{"formula": "ScZn4", "sg": "I4/mmm, tetragonal", "xc": "DFT-r2SCAN", "real part of the relative permittivity at 633 nm": -5.4, "ε″(633 nm)": 11}
{"formula": "ScPd2Si", "sg": "Cmcm", "xc": "DFT-r2SCAN", "real part of the relative permittivity at 633 nm": 3.5, "ε″(633 nm)": 18}
{"formula": "SrPdAuSi2", "sg": "I-4m2, tetragonal", "xc": "DFT-r2SCAN", "real part of the relative permittivity at 633 nm": -4.3, "ε″(633 nm)": 11}
{"formula": "Y8CN3S3", "sg": "R-3m, rhombohedral", "xc": "DFT-r2SCAN", "real part of the relative permittivity at 633 nm": 1.6, "ε″(633 nm)": 4.5}